First-principles data

crystal, space group, method, volume [Å³ per atom]
tetragonal NiRh12Ir3, P4/mmm, r²SCAN, 13.7
rhombohedral NiAuO2, R-3m, r2SCAN+U, 11.6
monoclinic CoPt7Ge2, Cm, GGA-PBEsol, 15.5
trigonal Y4Mg3In14Sn3N24, P3, r²SCAN, 15.0